Computed values

L12 Ni3Co [Pm-3m] (under biaxial strain of +1.6% in the (001) plane) was studied in SOGGA, where its magnetic moment per atom equals 0.90 μB/atom. As measured, unstrained Co0.25Ni0.75 (alloy, Fm-3m) has a saturation moment per atom of 0.89 μB.